DFT results

At the N12 level, substitutional silicon on the antimony site (Si_Sb) in Rb1 Sb1 Sr1 in P4/nmm, No. 129 (1 in 8) (remark: doubtful) shows a computed largest energy gap near the Fermi level of 0.655 eV.